Within r²SCAN with HSE06 band edges, an I_{Se} center in RhSbSe (P2₁3) (in the growth environment that most promotes this defect) (remark: further charges may be stable) is found to have an E_form (E_F at midgap) of 1.55 eV.
A V_{Rh}⁰ center in CsCl-type RhIn (Rh-rich conditions) was studied in r2SCAN, where its defect formation energy (no ionic relaxation) equals 0.84 eV and its change in net magnetisation equals 0.0 μ_B.
Ti₂Ga/AlN(0001) was studied in r2SCAN, where its energy per unit interface area equals 2.13 J/m².
full-Heusler Fe₂TaAl was studied in r2SCAN, where its electronic part of the relative permittivity (ε_el) equals 27.4, its ε_0 − ε_∞ equals 21.4, its refractive index equals 5.24, its birefringence equals 0.000, its electronic zero-frequency reflectivity R(0) equals 0.462 and its electronic polarizability α_e equals 10.8 Å³ per formula unit.
Within HSE06, Rb₃SbSe₄ (I-43m) is found to have a computed band gap of 2.57 eV.
Y₄SbPSe₂ (P2/m) was studied in r²SCAN+rVV10, where its σ_abs/V for a small spherical nanoparticle in water at λ = 400–700 nm equals 12 μm²/μm³ and its σ_abs/V for a small spherical nanoparticle in water at λ = 700–1350 nm equals 20 μm²/μm³.
Rb₂Li₂P₂Se₆ (C2/m) was studied in r²SCAN+rVV10, where its electric field gradient V_zz at Rb equals 3.54 ×10²¹ V/m², its Rb-site field-gradient asymmetry parameter equals 0.32, its Rb quadrupolar coupling constant C_Q (absolute value) equals 11.4 MHz, its position of the highest-frequency peak in the rubidium NQR spectrum equals 5.82 MHz, its electric field gradient V_zz at Li equals 0.154 ×10²¹ V/m² and its Li-site field-gradient asymmetry parameter equals 0.77.
The 121Sb Mössbauer spectrum of Mg₁₄BiSb (P-6m2) was studied in r2SCAN, where its antimony isomer shift referenced to InSb equals -0.95 mm/s, its eQV_zz(Sb) equals -2.29 mm/s, its electric field gradient V_zz at Sb equals 5.23 ×10²¹ V/m² and its Sb-site field-gradient asymmetry parameter equals 0.00.
Cs₂AuH₂ (R-3m) was studied in r²SCAN+rVV10, where its interlayer sliding barrier equals 0.22 meV/Å² and its interlayer sliding barrier (at the harder gap if there are two) equals 0.22 meV/Å².
Within r2SCAN, CaAgAsO₄ (I-4) is found to have a nearest-neighbour As–O distance of 1.69 Å, a nearest-neighbour Ca–O distance of 2.25 Å and a nearest-neighbour Ag–O distance of 2.38 Å.
Within r2SCAN, AgIrF₆ (I-4m2) is found to have a volume of 15.0 Å^3/atom.
Within r2SCAN, La2Cu2Al (Immm) is found to have a ρλ product along the least favorable axis of 16.5 ×10⁻¹⁶ Ω m².
AsSI (P21/m) was studied in MACE-MPA-0+D3(BJ) (machine-learned potential), where its volume equals 28.4 Å^3/atom.
TiNb3S8 (P-3m1) (-3% biaxial strain in the (0001) plane, other dimensions held) was studied in GFN1-xTB (tight binding) (remark: doubtful: it relaxed to a cell whose proportions differ from the given one's by over 8%), where its density of electronic states g(E) within roughly 0.4 eV on either side of the Fermi level equals 0.915 states/eV per atom, its strain energy per atom equals 12.02 meV atom⁻¹ and its half-trace of the in-plane stress tensor (compression negative) equals -4.816 GPa.
Ti₂Mo (I4/mmm) was studied in r2SCAN, where its electric field gradient V_zz at Ti equals -0.31 ×10²¹ V/m², its Ti-site field-gradient asymmetry parameter equals 0.00, its Ti quadrupolar coupling constant C_Q (absolute value) equals 1.88 MHz, its position of the highest-frequency peak in the titanium NQR spectrum equals 0.403 MHz, its electric field gradient V_zz at Mo equals 4.26 ×10²¹ V/m² and its Mo-site field-gradient asymmetry parameter equals 0.00.
Within r2SCAN, Ba₂Cu₃Ag₁₄(10-11) (R-3m) is found to have a workfunction of 3.20 eV.
Within r2SCAN, CaSnO₃ (P2₁/c) (remark: without LO-TO splitting) is found to have a highest Γ-point phonon frequency of 685 1/cm.
InCmSe₂ (R-3m) was studied in r²SCAN+rVV10 shifted to the HSE06 gap, where its computed absorption threshold measured from the band-gap energy equals 0.78 eV, its direct absorption onset at α = 10 μm⁻¹ equals 2.56 eV, its direct absorption coefficient at 589 nm equals 1.8 per μm and its theoretical maximum power conversion efficiency of a 0.5 μm thick solar cell from direct absorption equals 13.2 %.
Within the RPA on the spins' coupling (on r²SCAN+U's orbitals), weberite-type Ag₂NiCrF₇ (Imma) (remark: too small to rank the orders) is found to have an E_AFM − E_FM (RPA) of -1 meV per magnetic atom.
Within r²SCAN+U+rVV10, CuFeCl₅ (P-1) is found to have a density of states effective mass for electrons of 3.2 m0, an effective conduction band density of states (300 K) of 1.4e+20 cm⁻³, a gap to the next-higher conduction band in the same spin channel of 0.16 eV, a hole effective mass of 5.3 m0, a hole DOS mass m_dh of 4.8 m0 and a N_v at room temperature of 2.6e+20 cm⁻³.
TiPd₃Zn (C2/c) was studied in r2SCAN, where its ⟨V_Bader⟩(Ti) equals 9.6 Å³, its ⟨V_Bader⟩(Pd) equals 17.2 Å³ and its ⟨V_Bader⟩(Zn) equals 12.0 Å³.
Within r2SCAN, HgCd₄S₅(11-26) (R3m) (remark: perhaps lowered by a distortion) is found to have an E_surf of 0.57 J/m².
Ca2Pt4CuAs3 (P-4m2) was studied in r2SCAN, where its nearest-neighbour Pt–As distance equals 2.41 Å, its nearest-neighbour Pt–Cu distance equals 2.49 Å and its nearest-neighbour Ca–Cu distance equals 3.25 Å.
GaAs/Si0.125Ge0.875 on Ge(110) was studied in HSE06 + SOC (remark: this method failed a lab check: barrier for electrons), where its band offset CBM(Si₀.₁₂₅Ge₀.₈₇₅) − CBM(GaAs) equals -0.038 eV.
Within r2SCAN, PtPS (P2₁3) is found to have a N(E_F) with SOC of 0.34 per eV per atom and an atomization energy per atom with SOC of 4.32 eV/atom.
MoCrP (P-62m) was studied in r2SCAN, where its nearest-neighbour Cr–P distance equals 2.34 Å and its nearest-neighbour Mo–P distance equals 2.52 Å.
Within G0W0@r²SCAN, Ca₂Cu₆P₅ (I4/mmm) is found to have a G0W0 quasiparticle lifetime of electrons 2 eV above the Fermi level of 13.8 fs, a G₀W₀ IMFP for 2 eV electrons of 5.9 nm, a G₀W₀ IMFP for 5 eV electrons of 1.7 nm, a quasihole lifetime at 2 eV from one-shot GW of 9.2 fs and a hole IMFP at 2 eV (G0W0) of 2.7 nm.
Within r²SCAN+U shifted to the HSE06 gap, BaNiAtO₆ (C2) is found to have a 589 nm refractive index for polarization 10° off the c-axis of 2.10, a n_b(589 nm) of 2.43 and an index of refraction at 12° to the a-axis for a wavelength of 589 nm of 2.44.
HgCd2S3 (Fdd2) was studied in r²SCANh, where its computed minimum direct band gap equals 1.47 eV, its computed band gap with SOC equals 1.46 eV, its density ρ equals 5.67 g/cm^3 and its energy relative to the most stable decomposition products equals 13 meV atom⁻¹.
Within r2SCAN, Rh₂CuSi (Fm-3m) is found to have a volume of 12.4 Å^3/atom.
VCrB (Pnma) was studied in r2SCAN, where its real dielectric function ε_1(633 nm) equals 4.3 and its ε_2 at 633 nm equals 28.
Within HSE06, the Ga_{Hf}–Sc_{Hf} complex in HfZrO₄ (Pc) (modeled as an ordered alloy) (remark: the host may rearrange around Ga_Hf–Sc_Hf(0)) is found to have a charge-state transition level (-2/0) referenced to the VBM of 1.29 eV and a charge-state transition level (-2/0) under the CBM of 4.30 eV.